DFT results

| formula | space group | experimental value | method | result |
|---|---|---|---|---|
| KCa(NH2)3 | P2_1/c | density 1.7 g/cm³ (single crystal, measured density) | r2SCAN meta-GGA | shear elastic modulus 10.5 GPa; E 26.4 GPa; Poisson's ratio 0.26; D_calc 1.75 g/cm3; bulk modulus −V(∂P/∂V) 15.4 GPa; elastic anisotropy index Aᵁ 1.4 |
| La3GeS2 | Immm | - | r²SCAN+rVV10 | shear elastic modulus 43.6 GPa; E 109 GPa; Poisson's ratio 0.26; D_calc 5.64 g/cm3; bulk modulus −V(∂P/∂V) 74.5 GPa; elastic anisotropy index Aᵁ 1.3 |
| Na8As2Te | R-3m | - | r2SCAN meta-GGA | shear elastic modulus 15 GPa; E 36 GPa |
| SrGa5 | P6/mmm | - | r2SCAN meta-GGA | shear elastic modulus 14 GPa; E 39 GPa |